We ran DFT (r2SCAN) on hexagonal V$_2$Ni$_3$Be in No. 194 and found that its maximum on-site magnetic moment is 1.31 μ_B, its μ_0M_s is 0.68 T, its magnitude of the spin polarisation P at the Fermi energy is 22 % and its energy change from FM to the most stable non-FM ordering is 42 meV per magnetic atom.